When Cs2AgSbBr6 in P-3m1, No. 164 is calculated with HSE06, the theoretical band gap is 3.00 eV. When Cs2AgSbBr6 (double perovskite, Fm-3m) is measured, the band gap is 1.64 eV (indirect).

We ran r2SCAN+rVV10 on ScHfI6 in P-31m, No. 162 and found that its ratio of the highest to the middle plasma frequency is 10.0.

When LaAcCu2Te4 in C2/m, No. 12 is calculated with PBEsol, the volume is 29.9 Å³ per atom.

When Ag3Au2In5Se10 in P1, No. 1 is calculated with r2SCAN+rVV10, the density is 6.38 g/cm³, the energy above competing phases is 35 meV/atom and the cohesive energy is 3.31 eV/atom.

We ran r²SCAN on K5AgBi2 in P63/mmc, No. 194 and found that its formation energy is -0.46 eV per atom.

When defect chalcopyrite ZnGa2Te4 in I-4 is calculated with PBEsol, the density is 5.734 g/cm³, the mean distance to the nearest neighbour is 2.635 Å, the lattice constant a is 5.930 Å, the lattice constant c is 11.78 Å and the mean distance from the Te site to its 3 nearest neighbours is 2.638 Å. As measured, it has a density of 5.67 g/cm³ (defect chalcopyrite, structure assignment uncertain) and a = 5.937, c = 11.87 Å (defect chalcopyrite, 298 K, structure type marked uncertain).

When hcp Zn (P = 12 GPa) is calculated with r²SCAN, the lowest optical phonon at the zone centre (negative if imaginary) is 93.12 cm⁻¹.

When WSiC2 in P3m1 is calculated with PET-MAD-S 1.6 (machine-learned potential), the formation energy is 0.25 eV per atom.